Simulation summary

* Fm-3m Na2S(110) with an I-43d Cu15Si4(110) overlayer: r2SCAN+rVV10 shortest interfacial contact distance 2.28 Å, interfacial dipole 1.90 eV